Calculated properties

We ran r2SCAN with HSE06 band edges on cobalt disilicide deposited on germanium(110) and found that its φBn is 0.59 eV and its φBp is 0.06 eV.